formula; symmetry; theory; result
La2BaSe3; P-3m1; PET-OMat-S (machine-learned potential); cell volume (6 atoms) 185.6 Å³
AuPd; I41/amd; PBEsol; cell volume (8 atoms) 125.8 Å³
InAl3N4; Cm; PBEsol; "cell volume 186.1 Å³; number of formula units Z 2"
PbCdF6; R-3; LDA; "cell volume (hexagonal axes) 344.0 Å³; number of formula units Z 3; volume per atom 14.33 Å³"
AsPN2F4; Cm; PET-MAD-S 1.6+D3(BJ) (machine-learned potential); cell volume (16 atoms) 223.0 Å³
In3Ho5; P63/mcm; r²SCAN; "cell volume (16 atoms) 455.7 Å³; volume per atom 28.48 Å³"
CoLiC4O4; I-4m2; PET-OMat-S (machine-learned potential); "cell volume (Z = 2) 278.8 Å³; volume per atom 13.94 Å³"
PbBr2; Fm-3m; PBEsol; "cell volume 384.5 Å³; number of formula units Z 4"